PBE+U gives PtMnBiO5 (P-1) a conventional cell volume of 226.7 Å³ and a number of formula units Z of 2.